PdSeS [P212121] by TASK => calculated excess of the least direct gap over the band gap in TASK 0.76 eV
In4Al2S9 [P63cm] by TASK => calculated excess of the least direct gap over the band gap in TASK 0.10 eV